Calculated properties

## MgAu2Sn in Pm
r2SCAN results
colour CIELAB (L*): 90
colour CIELAB (a*): 0.00
colour CIELAB (b*): 2
colour CIELAB (C*): 2